Simulation summary

formula & symmetry & system & method & remark & result \\
\hline
CuO2Pd & I4_122, no. 98 & - & r2SCAN+U & - & net magnetization 0.0 Bohr magnetons per atom \\
Tl2Pt(CN)4 & P21/c & - & DFT-r2SCAN & - & distance between the nearest carbon and nitrogen atoms 1.16 angstrom; distance between the nearest platinum and carbon atoms 1.98 angstrom; distance between the nearest thallium and nitrogen atoms 2.80 angstrom \\
SSe3SnZr & Cm, no. 8 & (100) biaxial strain, ε∥ = +1.6%, ε⊥ = 0 & HISS & doubtful & calculated energy band gap 0.7 eV \\
O21Sc4Si6Y2 & C2/m, no. 12 & temperature: 1000, phases: crystal & DFT-r2SCAN & - & crystal volume V at T = 1000 K from ab initio MD 12.16 Å3/atom \\